Computed values

r2SCAN gives Hf2AuAl3 (R-3m) an E above hull of 0.0 meV atom⁻¹, a cohesion energy of 5.08 eV atom⁻¹, a DOS at the Fermi level of 0.44 per eV per atom, a bare Sommerfeld coefficient of 6.24 mJ/(mol K²), a theoretical density of 10.19 g/cm3 and a spin-orbit-corrected formation energy per atom of -0.610 eV atom⁻¹.

PBEsol+DMFT predicts that the (0001) surface of cobalt (Co) (P6/mmm) (4.0 Å slab) has an electronic specific heat coefficient Cel/T of 12.25 mJ/(mol K²).

r²SCAN+rVV10 gives Pt2Sr3Ba (C2/m) an E above hull of 44 meV atom⁻¹, a cohesion energy of 4.01 eV atom⁻¹, a DOS at the Fermi level of 0.40 per eV per atom, a bare Sommerfeld coefficient of 5.70 mJ/(mol K²), a theoretical density of 5.55 g/cm3 and a spin-orbit-corrected formation energy per atom of -0.576 eV atom⁻¹.

r²SCAN+rVV10 gives SnBa3P3 (P2_1/c) a vibrational entropy S_vib at T = 50 K of 49.0 J/(mol K), a vibrational entropy S_vib at T = 100 K of 119.7 J/(mol K), a vibrational entropy S_vib at T = 200 K of 219.1 J/(mol K), a vibrational entropy S_vib at T = 298 K of 284.2 J/(mol K), a vibrational entropy S_vib at T = 600 K of 403.2 J/(mol K) and a vibrational entropy S_vib at T = 1000 K of 491.4 J/(mol K).

r2SCAN gives Ni4Y2AsP3 (P-4m2) an E above hull of 79 meV atom⁻¹, a cohesion energy of 4.98 eV atom⁻¹, a DOS at the Fermi level of 0.34 per eV per atom, a bare Sommerfeld coefficient of 8.0 mJ/(mol K²) and a theoretical density of 6.61 g/cm3.

r2SCAN gives InGeF7 (P2_1) an isochoric molar heat capacity at 50 K of 31.5 J/(mol K), an isochoric molar heat capacity at 100 K of 83.7 J/(mol K), an isochoric molar heat capacity at 200 K of 150.3 J/(mol K), an isochoric molar heat capacity at 298 K of 181.8 J/(mol K), an isochoric molar heat capacity at 600 K of 211.5 J/(mol K) and an isochoric molar heat capacity at 1000 K of 219.6 J/(mol K).

r²SCAN+rVV10 predicts that Ba3SiF (C2/m) has an E above hull of 96 meV atom⁻¹, a cohesion energy of 3.93 eV atom⁻¹, a DOS at the Fermi level of 0.32 per eV per atom, a bare Sommerfeld coefficient of 3.75 mJ/(mol K²) and a theoretical density of 4.18 g/cm3.

r2SCAN predicts that Al2FeNb6 (P-62m) has an E above hull of 104 meV atom⁻¹, a cohesion energy of 5.74 eV atom⁻¹, a DOS at the Fermi level of 0.60 per eV per atom, a bare Sommerfeld coefficient of 12.69 mJ/(mol K²) and a theoretical density of 7.28 g/cm3.

r²SCAN+rVV10 predicts that Bi6Mg2La3 (C2/m) has an E above hull of 0.0 meV atom⁻¹, a cohesion energy of 3.70 eV atom⁻¹, a DOS at the Fermi level of 0.13 per eV per atom, a bare Sommerfeld coefficient of 3.3 mJ/(mol K²), a theoretical density of 8.17 g/cm3 and a spin-orbit-corrected formation energy per atom of -0.807 eV atom⁻¹.

r2SCAN predicts that Cd3Mg2S5 (I-4m2) has a wavenumber of the lowest-lying optical phonon at the Brillouin zone centre (negative if imaginary) of 45.13 cm-1, a coefficient of linear expansion at 300 K averaged over the three principal axes of 3.846 ×10⁻⁶ K⁻¹, a macroscopic Grüneisen parameter at 300 K of 0.452, a Cp(300 K) of 226.6 J/(mol K) and an entropy at 298.15 K of 324.1 J/(mol K).

r2SCAN gives Ba2NO6H3 (P-62m) an isochoric molar heat capacity at 50 K of 64 J/(mol K), an isochoric molar heat capacity at 100 K of 118 J/(mol K), an isochoric molar heat capacity at 200 K of 172 J/(mol K), an isochoric molar heat capacity at 298 K of 203 J/(mol K), an isochoric molar heat capacity at 600 K of 246 J/(mol K) and an isochoric molar heat capacity at 1000 K of 265 J/(mol K).

r2SCAN gives Al4Ni (C2/c) an E above hull of 94 meV atom⁻¹, a cohesion energy of 4.04 eV atom⁻¹, a DOS at the Fermi level of 0.32 per eV per atom, a bare Sommerfeld coefficient of 3.80 mJ/(mol K²) and a theoretical density of 3.72 g/cm3.

r2SCAN predicts that C15 Mn2U has an E above hull of 121 meV atom⁻¹, a cohesion energy of 3.93 eV atom⁻¹, a DOS at the Fermi level of 1.01 per eV per atom, a bare Sommerfeld coefficient of 7.17 mJ/(mol K²), a theoretical density of 11.81 g/cm3 and a spin-orbit-corrected formation energy per atom of 0.018 eV atom⁻¹. As measured, it has a density of 12.57 g/cm³ (C15).

PBEsol+DMFT predicts that VTaTi2N2 (P4mm) has an electronic specific heat coefficient Cel/T of 11.826 mJ/(mol K²).

r2SCAN predicts that PdRh4Ru (P4/mmm) has an E above hull of 53 meV atom⁻¹, a cohesion energy of 5.31 eV atom⁻¹, a DOS at the Fermi level of 1.34 per eV per atom, a bare Sommerfeld coefficient of 19.02 mJ/(mol K²) and a theoretical density of 12.35 g/cm3.

r2SCAN predicts that Cu3Al (Pmmn) has an E above hull of 0.0 meV atom⁻¹, a cohesion energy of 4.02 eV atom⁻¹, a DOS at the Fermi level of 0.32 per eV per atom, a bare Sommerfeld coefficient of 3.00 mJ/(mol K²) and a theoretical density of 7.50 g/cm3.

r2SCAN gives GaCo2Y3 (P4/mmm) an E above hull of 37 meV atom⁻¹, a cohesion energy of 4.42 eV atom⁻¹, a DOS at the Fermi level of 0.42 per eV per atom, a bare Sommerfeld coefficient of 5.88 mJ/(mol K²) and a theoretical density of 6.05 g/cm3.

r2SCAN predicts that Co2FeLa (R-3m) has an E above hull of 171 meV atom⁻¹, a cohesion energy of 4.49 eV atom⁻¹, a DOS at the Fermi level of 0.60 per eV per atom, a bare Sommerfeld coefficient of 5.64 mJ/(mol K²) and a theoretical density of 7.06 g/cm3.

PBEsol+DMFT gives Sn4Ru6Pd (P3m1) an electronic specific heat coefficient Cel/T of 43.44 mJ/(mol K²).

PBEsol+DMFT predicts that hcp ruthenium metal (Ru) ([1-100]–[0001] shear strain: +1.12%) has an electronic specific heat coefficient Cel/T of 2.185 mJ/(mol K²). When unstrained Ru (A3, P63/mmc) is measured, the Sommerfeld coefficient is 2.8 mJ/(mol K²).

PBEsol gives CaAl2C2 (P-3m1) a Cp(300 K) of 91.50 J/(mol K), an entropy at 298.15 K of 73.25 J/(mol K) and a zero-frequency electronic refractive index (directional average) of 3.018.

PBEsol+DMFT gives Ru5Co2Fe (Cmmm) (lattice parameters set to FeCo2Ni5 values) an electronic specific heat coefficient Cel/T of 20.216 mJ/(mol K²).

r2SCAN predicts that BaCaPd2 (Amm2) has an E above hull of 40 meV atom⁻¹, a cohesion energy of 3.67 eV atom⁻¹, a DOS at the Fermi level of 0.18 per eV per atom, a bare Sommerfeld coefficient of 1.72 mJ/(mol K²) and a theoretical density of 6.00 g/cm3.

PBEsol+DMFT gives the (110) surface of Pd5Rh (P4/mmm) (5.8 Å slab) an electronic specific heat coefficient Cel/T of 40.278 mJ/(mol K²).